DFT results

According to r2SCAN+rVV10 shifted to the HSE06 gap, GePTe in Pnna has a refractive index for 589 nm light polarised parallel to the a-axis of 3.84, a refractive index along the b axis at 589 nm of 3.87 and a RI at 589 nm (along c) of 3.52. At the RPA+ on HSE06's orbitals level, boron interstitial migration in fluorite-type calcium fluoride (q=-1, unpaired electrons: 2) (remark: this method missed its lab check) shows a 3D migration barrier of 0.91 eV. At the r2SCAN level, RhCoSb2 in Pmma shows a plasma frequency ωp of 3.39 eV, a r.m.s. Fermi speed of 4.01 ×10⁵ m/s, a product of resistivity and mean free path of 18.7 ×10⁻¹⁶ Ω m², a lowest plasma frequency ωp of 3.25 eV, a maximum Drude plasma frequency of 3.57 eV and a ρλ product along the best axis of 18.1 ×10⁻¹⁶ Ω m². According to r2SCAN + spin-orbit coupling, Zn2Ir2CoMnTa2 in P-4m2 has a Ta orbital magnetic moment (spin quantization axis along c) of -0.016 μB, a Co orbital magnetic moment (spin quantization axis along c) of 0.063 μB and a cobalt orbital moment m_orb for S ∥ a of 0.060 μB. According to r2SCAN with HSE06 band edges, Zn on Sn's site in chalcopyrite ZnSnP2 in I-42d (in the growth that favours it most) (remark: further charges may be stable) has a defect formation energy at mid-gap of 0.52 eV. At the r2SCAN level, PbLi2GeS3Se (010) in Cm (9.2 Å thin film) (remark: doubtful: it includes the strain energy of another functional's geometry) shows a surface energy of 0.40 J/m². At the r2SCAN level, TeOF2 in P2_1 shows a single-crystal elastic constant C11 of 39.5 GPa, a single-crystal elastic constant C12 of 15.7 GPa, a single-crystal elastic constant C13 of 12.4 GPa, a single-crystal elastic constant C22 of 27.1 GPa, a single-crystal elastic constant C23 of 14.8 GPa and a single-crystal elastic constant C33 of 41.4 GPa. At the r2SCAN level, CuAg14In in Amm2 shows a Cu 3d electron count per atom (filled states) of 9.8, a normalized first moment of the occupied Cu 3d projected density of states about EF of -2.63 eV, an Ag 4d electron count per atom (filled states) of 9.9, a normalized first moment of the occupied Ag 4d projected density of states about EF of -4.86 eV, an In 5s electron count per atom (filled states) of 1.4 and a normalized first moment of the occupied In 5s projected density of states about EF of -6.16 eV.